Computed values

CaAlSiH (space group P3m1) by LDA (remark: doubtful: the gap is so narrow that the bands may be crossed or inverted) -> calculated E$_{gap}$ 0.10 eV
NaTl$_{2}$BiF$_{6}$ (space group Fm-3m) by r2SCAN -> formation energy -2.37 eV atom⁻¹